Simulation summary

tetragonal Mg₂RhIn in P4/mmm by r2SCAN -> ω_p 6.64 eV, v_F,rms 10.0 ×10⁵ m/s, bulk resistivity × electron mean free path 11.7 ×10⁻¹⁶ Ω m², minimum unscreened plasma frequency 6.18 eV, maximum plasma frequency 7.47 eV, ρλ along the most favorable axis 9.23 ×10⁻¹⁶ Ω m²